Compound & Symmetry & Case & Functional & Remark & Result \\
\hline
(11$\bar{1}$) AgPdZr$_2$F$_{11}$ surface & C2/m, No. 12 & F-terminated, with AgF and F beneath, from the bulk band edges & HSE06 & - & surface electron affinity χ 4.0 eV \\
SrS2 & I4/mcm & (112) surface, ending in half a plane of Sr2S2 over S, from the bulk band edges & r2SCAN & - & surface electron affinity χ 2.2 eV \\
thallium hexafluorogermanate (Tl$_2$GeF$_6$) & Fm$\bar{3}$m, No. 225 & (110) surface, 9.0 Å film & WC & - & surface electron affinity χ 3.0 eV \\
magnesium pyrovanadate (Mg$_2$V$_2$O$_7$) & C2/m, No. 12 & (110) surface, 10.1 Å film & PBEsol & - & surface electron affinity χ 4.6 eV \\
BaBOF3 & P21/c & (010) surface, ending in F over Ba, from the bulk band edges & r2SCAN & - & surface electron affinity χ -0.1 eV \\
(10$\bar{1}$1) CaMn$_2$P$_2$ surface & P$\bar{3}$m1, No. 164 & Mn-terminated, with P beneath, from the bulk band edges & r2SCAN & - & surface electron affinity χ 2.9 eV \\
CuInTeS & I212121 & (011) surface, ending in half a plane of S over Cu, from the bulk band edges & r²SCAN+rVV10 & - & surface electron affinity χ 4.9 eV \\
(112) Rb$_3$Mn$_2$Cl$_7$ surface & I4/mmm, No. 139 & terminated by half a layer of Cl, with Cl, Rb, half a layer of Cl and Mn beneath, from the bulk band edges & r²SCAN+U+rVV10 & - & surface electron affinity χ 2.3 eV \\
Ba5Nb4O15 & P-3m1 & (01-11) surface, ending in O over Ba, from the bulk band edges & HSE06 & - & surface electron affinity χ 0.3 eV \\
(101) stannite CZTS surface & - & terminated by half a layer of Zn, with S beneath, from the bulk band edges & r2SCAN & - & surface electron affinity χ 4.7 eV \\
Mn$_2$NiO$_8$ & - & isolated sheet & HSE06 & - & electron affinity χ 6.4 eV \\
(110) Sr$_3$PdIrO$_6$ surface & C2/c, No. 15 & SrO-terminated, with O beneath, from the bulk band edges & HSE06 & - & surface electron affinity χ 2.7 eV \\
CrCoSi & Pnma & (001) surface, ending in Cr over Si, from the bulk band edges & r2SCAN & - & surface electron affinity χ 4.0 eV \\
cotunnite-type PbBr2 & Pnma & (100) surface, ending in Br over Pb and Br, from the bulk band edges & HSE06 & - & surface electron affinity χ 3.5 eV \\
silver nickelate (AgNiO$_2$) & - & (100) slab, about 10 Å thick (on the ordered crystal's own axes), with S for the outermost O & HSE06 & doubtful & electron affinity χ 4.6 eV \\
(010) Cu$_2$ZnSiS$_3$Te surface & Cm, No. 8 & 11.3 Å film & TM & - & surface electron affinity χ 3.9 eV \\